First-principles data

formula, symmetry, functional, remark, result
Na₂CuSiS₂Se₂, #42, PBEsol, without LO-TO splitting, highest Γ-point phonon frequency 505 cm-1
α-LiNH2, I-4, r²SCAN, -, α_e 2.40; conduction-band polaron binding energy 169 meV; electron effective mass including polaronic renormalisation 0.91 mₑ; Fröhlich coupling constant α for holes 9.40; average ħω_LO 68 meV